Computed values

compound	space group	case	functional	remark	result
IrV2C	P63/mmc	-	DFT-r2SCAN	-	shear modulus of elasticity 160 GPa; elastic modulus 405 GPa; Poisson's ratio ν 0.27; ρ 11.2 g/cm^3; bulk modulus −V(∂P/∂V) 292 GPa; universal anisotropic index 0.07
Zn3Au4Cu2	C2/m	-	DFT-r2SCAN	-	ΔEf -0.2 eV atom⁻¹
La5Sb4S	Immm	-	r2SCAN+rVV10	-	shear modulus of elasticity 35.2 GPa; elastic modulus 88.5 GPa; Poisson's ratio ν 0.26; ρ 6.12 g/cm^3; bulk modulus −V(∂P/∂V) 61.1 GPa; universal anisotropic index 1.5
VZnKCl6	C2/c	-	r2SCAN+U+rVV10	-	hole effective mass along the b axis 7.5 m_e; a-axis hole effective mass 22 m_e
Ru2BaB2	I4/mmm	-	DFT-r2SCAN	-	first-neighbor distance r(Ru–B) 2.09 Å; first-neighbor distance r(Ba–B) 3.33 Å
CuCdAu2Sc2	I4/mmm	-	PET-MAD-S 1.6 (machine-learned potential)	-	modulus of rigidity (Hill average) 35.86 GPa; Young's modulus (Voigt–Reuss–Hill average) 96.14 GPa; elastic stiffness constant C11 181.8 GPa; elastic stiffness constant C12 39.16 GPa; elastic stiffness constant C13 72.33 GPa; elastic stiffness constant C33 176.7 GPa
Pd2SrGe	Pnma	-	DFT-r2SCAN	-	unscreened intraband plasma energy 3.45 eV; minimum unscreened plasma energy over polarizations 2.85 eV; lowest plasmon energy ħω_pl 11.81 eV; solar-weighted absorptance of an optically thick sample 48 %; luminous transmittance T_lum for a 10 nm thin film 28 %; spectral width of the hyperbolic regime 0.00 eV
Sr7Bi3O2	I4/mmm	-	PBEsol + spin-orbit coupling	-	Tc (μ* = 0.10) 0.00 K; Tc (μ* = 0.16) 0.00 K
PaBr3	P-1	-	DFT-HSE06	-	calculated bandgap in the monolayer limit 1.16 eV
In8P7Sb	P-4m2	-	PET-OMAD-S (machine-learned potential)	-	ΔEf -0.2 eV atom⁻¹
Ag2GeTe2Se	Cmc21	-	r2SCAN+rVV10	-	B0 48 GPa
TaNb2Ti2Mo	Cmmm	-	DFT-r2SCAN	-	N(E) within ~0.2 eV of EF 1.462 states/eV per atom
AlTi2HfC	P4/mmm	-	DFT-r2SCAN	-	average Bader volume per Hf atom 15.7 Å³; average Bader volume per Ti atom 11.6 Å³; average Bader volume per Al atom 24.8 Å³; average Bader volume per C atom 14.1 Å³
Pb2Cu3O14N2Se2	Cmc21	-	r2SCAN+rVV10	-	RMS atomic displacement (N, a axis, 298 K) 0.143 Å; r.m.s. amplitude of vibration of nitrogen parallel to the b axis at 298 K 0.128 Å; u_rms,∥c(N, 298 K) 0.130 Å; RMS atomic displacement (Se, a axis, 298 K) 0.110 Å; r.m.s. amplitude of vibration of selenium parallel to the b axis at 298 K 0.095 Å; u_rms,∥c(Se, 298 K) 0.090 Å
Y3Si	Pnma	-	DFT-r2SCAN	-	dω/dP of the highest-frequency phonon 5.4 cm-1/GPa; mode Grüneisen parameter γ of the highest optical phonon 1.07; minimum mode Grüneisen parameter for frequencies at or above 50 cm-1 -0.6; B 57 GPa
Bi4Rh7S4	C2/m	migration of the S interstitial, path: the easiest	r2SCAN on a learned potential's paths	-	migration energy barrier 0.66 eV
RhCr	Pmma	-	DFT-r2SCAN	-	Fermi-level density of states 0.85 per eV per atom
Ti2CuZn6	Cmmm	-	DFT-r2SCAN	-	average Bader volume per Ti atom 12.0 Å³; average Bader volume per Cu atom 14.3 Å³; average Bader volume per Zn atom 15.5 Å³
α-GaN	-	(In_Ga–V_Ga) defect complex	DFT-HSE06	In_Ga–v_Ga can rearrange into a lower defect	E_bind (> 0 is attractive) for EF = Ev + Eg/2 0.07 eV; E_bind (> 0 is attractive) for n-type limit, EF = Ec 0.03 eV; E_bind (> 0 is attractive) for neutral defects 0.01 eV
La7Pd17P12	C2/m	-	DFT-r2SCAN	-	B0 133 GPa
CeFe4Sb12	Im-3	-	DFT-r2SCAN	-	calculated Eg (with SOC) 0.00 eV
NaClF	I4/mmm	-	DFT-HSE06	-	calculated band-gap energy 3.5 eV
Hf3NiRh2Ga3	P-62m	-	DFT-r2SCAN	-	volume 16 A^3/atom
SrSc2In3	P4/mmm	neutral Sc-on-Sr antisite, 24-atom cell, from the pure elements	DFT-r2SCAN	-	formation energy 0.5 eV
Ga2ZnPt2La	P-3m1	-	DFT-r2SCAN	-	La 5d partial density of states at the Fermi level per eV per La atom 0.79; La 4f partial density of states at the Fermi level per eV per La atom 0.087; Pt 5d partial density of states at the Fermi level per eV per Pt atom 0.27; Zn 3d partial density of states at the Fermi level per eV per Zn atom 0.011; Ga 4s partial density of states at the Fermi level per eV per Ga atom 0.050; Ga 4p partial density of states at the Fermi level per eV per Ga atom 0.56
CuHfSc2	P4/mmm	-	DFT-r2SCAN	-	lowest optical phonon frequency at Γ (imaginary shown as negative) 102.8 cm⁻¹
ZnTiLa2Sb2O2	P-4m2	-	DFT-r2SCAN	metallic, and in good metals electrons carry most of the heat	B/G 2.00; longitudinal wave velocity 4.24 km s⁻¹; transverse sound velocity 2.32 km s⁻¹; average acoustic velocity 2.59 km s⁻¹; characteristic Debye temperature Θ 276 K; lower limit of lattice thermal conductivity 0.64 W/m·K
Pu3Cr2N6	I4/mmm	-	DFT-r2SCAN	-	maximum ρλ over the transport axes 312 ×10⁻¹⁶ Ω m²
Sr6Sc2Al4O15	C2	-	r2SCAN + spin-orbit coupling	-	energy separation of the spin-split valence bands 0.00 meV; conduction-band spin splitting Δc 0.00 meV
Ni2PaH6	P6/mmm	-	DFT-r2SCAN	-	unscreened intraband plasma energy 2.94 eV; minimum unscreened plasma energy over polarizations 2.57 eV; lowest plasmon energy ħω_pl 14.87 eV; solar-weighted absorptance of an optically thick sample 58 %; luminous transmittance T_lum for a 10 nm thin film 34 %; spectral width of the hyperbolic regime 0.00 eV
CaSr2Ba	Fm-3m	(111) surface, terminated by a half-occupied layer of Ba, with Sr beneath	DFT-r2SCAN	-	vacuum work function 2.4 eV
Pb(111)/ZrO2(110) (polar orthorhombic hafnia type) stack	-	-	r2SCAN+rVV10	this method failed a lab check: a work of adhesion's change between two substrates	work of separation (WoS) 0.67 J/m^2; adhesion work (no more than twice the surface energy of the metal) 0.67 J/m^2; contact angle (CA) 63 °